Within r2SCAN+rVV10, tetragonal RhCoSr₂Si₂ in #115 is found to have a relaxation strain of the exfoliated layer of 0.0 %, a centre-to-centre layer separation in the crystal of 8.91 Å and a minimum interlayer atom–atom distance of 4.48 Å.